Crystal	Space group	System	Theory	Result
AlN	-	Y_{Al} defect	DFT (r2SCAN)	donor level (+/0) above Ev -0.23 eV
Sn₂SrTe₃	#71	(010)-oriented surface, 9.6 Å thick	hybrid DFT (HSE06)	computed lowest direct bandgap 1.256 eV
Ca3Ga2N4	C2/c	C on N's site, site 8f at 0.12 0.33 0.02, in the growth that favours it most	r²SCAN with HSE06 band edges	E_f(q = 0, EF = E_VBM) 3.10 eV; E_f(q = -1, EF = E_VBM) 4.24 eV
CuYPbS₃	#62	-	DFT (r2SCAN)	b-axis hole mass mh,b 1.3 mₑ; c-axis hole effective mass 1.7 mₑ; mh* (∥ a) 4.4 mₑ